When tetragonal HgTi [P4/mmm] is calculated with HISS (remark: doubtful; other calculations of this phase find no net moment), the magnetic moment is 1.24 μB per formula unit. We ran r²SCAN on Li3CaCu2 [Cmmm] and found that its magnetic moment is 0.00 μB per formula unit. When tetragonal BaCoGeZn2 [P4/mmm] is calculated with r²SCAN, the total magnetic moment per formula unit is 0.94 μB. When LaFe2AsN [Cmcm] is calculated with r²SCAN, the magnetic moment per formula unit is 0.00 μB. When orthorhombic F3ORb2Sc [Immm] is calculated with r²SCAN, the total magnetic moment is 0.00 μB/formula unit. We ran HSE06 on tetragonal Ag2BeS4Sn [I-4] and found that its magnetic moment per formula unit is 0.00 μB. When tetragonal Ga2GeMgN4 [I-42m] is calculated with r2SCAN+rVV10, the total spin moment is 0.00 μB per formula unit. We ran r²SCAN on rhombohedral N4Si2Zr [R-3] and found that its magnetic moment per formula unit is 0.00 μB. When CaCr2F12 [P-1] is calculated with r2SCAN+U+rVV10, the net magnetic moment is 2.00 μB/formula unit. We ran r2SCAN+rVV10 on hexagonal Cs2Ge3O9Ti [P63/m] and found that its total magnetic moment per formula unit is 0.00 μB. When KRbNaHoF6 [F-43m] is calculated with B3LYP (remark: another spin order may be lower), the net magnetic moment per formula unit is 4.0 μB. We ran r2SCANh on rhombohedral B2CaHfO6 [R-3] and found that its magnetic moment is 0.00 μB/formula unit. We ran PBE on cubic Ge7Ni16V6 [Fm-3m] (remark: another spin order may be lower) and found that its magnetic moment is 9.3 μB/formula unit. When monoclinic Pt2Rh5 [C2/m] is calculated with r²SCAN, the total magnetic moment per formula unit is 0.00 μB. We ran r²SCAN on CdGa4ON4 [P3m1] and found that its magnetic moment is 0.00 μB per formula unit. We ran r²SCAN on hexagonal Fe6Ge6Sc [P6/mmm] (remark: not the ground state) and found that its net moment is 13.26 μB/formula unit.